Simulation summary

[DFT-PBEsol] TiNb2MoN4 [P3m1, #156]: unit cell volume (8 atoms) = 81.60 Å³
[DFT-HSE06] NiCu3Al [I4mm, #107]: unit cell volume = 120.5 Å³, number of formula units Z = 2
[PET-OMat-S (machine-learned potential)] Sc2VN3 [P-3m1, #164]: unit cell volume = 62.66 Å³, number of atoms in the cell = 6
[DFT-PBEsol] PbSnSSe [Pmm2]: unit cell volume (Z = 1) = 105.6 Å³
[DFT-r2SCAN] Co3Ir2Si5 [C2/m, #12]: unit cell volume (20 atoms) = 238.4 Å³, volume per atom = 11.92 Å³
[PET-MAD-S 1.6 (machine-learned potential)] In4GaP3Sb2 [R3m, #160]: unit cell volume (hexagonal axes) = 844.0 Å³, number of atoms in the cell = 30, volume per atom = 28.13 Å³
[PBE+D3(BJ)] hcp Cd: unit cell volume (2 atoms) = 42.26 Å³
[DFT-HSE06] CdSc2S4 [Fd-3m, #227]: unit cell volume = 1250 Å³, number of atoms in the cell = 56, volume per atom = 22.32 Å³
[DFT (LDA)] ZnCl2 [R-3m, #166]: unit cell volume (hexagonal axes) = 178.3 Å³, number of formula units Z = 3, volume per atom = 19.81 Å³
[GFN1-xTB (tight binding)] ZrTi7N8 [P2/m, #10]: unit cell volume = 147.3 Å³, number of atoms in the cell = 16, volume per atom = 9.203 Å³
[r2SCAN+rVV10] Al7Sb9 [F-43m, #216]: unit cell volume = 1939 Å³, number of formula units Z = 4
[DFT-PBE] Pb3ZrTi2O9 [P-3m1, #164]: unit cell volume (Z = 1) = 200.4 Å³
[DFT-PBEsol] RuNi4Ag3 [P1, #1]: unit cell volume = 105.1 Å³, number of atoms in the cell = 8
[DFT-PBEsol] PbCdSn2S4 [C2/m, #12]: unit cell volume (16 atoms) = 373.8 Å³
[DFT-r2SCAN] C14 NbCr2: unit cell volume (Z = 4) = 165.5 Å³
[SevenNet-0 (machine-learned potential)] Ga2Cd3SnO8 [Cm]: unit cell volume (Z = 2) = 372.2 Å³
[r2SCAN0] Cs2HgSn3Se8 [P2_12_12_1, #19]: unit cell volume = 1971 Å³, number of atoms in the cell = 56
[OFR2] Cs2SrH4 [I4/mmm, #139]: unit cell volume (14 atoms) = 352.8 Å³
[DFT-r2SCAN] TmPt2B [P6_222, #180]: unit cell volume = 190.3 Å³, number of atoms in the cell = 12, volume per atom = 15.86 Å³
[DFT-r2SCAN] wurtzite-derived Zn3MoN4: unit cell volume = 193.6 Å³, number of atoms in the cell = 16
[PET-OMAD-S+D3(BJ) (machine-learned potential)] C6H4ClN3 [P-1]: unit cell volume = 287.0 Å³, number of atoms in the cell = 28
[r2SCAN+rVV10] LiSbS2 [C2/m, #12]: unit cell volume (16 atoms) = 351.5 Å³
[vdW-DF3-opt1] YAg2Si2 [I4/mmm]: unit cell volume (Z = 2) = 181.1 Å³, volume per atom = 18.11 Å³
[r2SCAN+rVV10] NiPd2Te6 [P-3m1, #164]: unit cell volume (Z = 1) = 214.7 Å³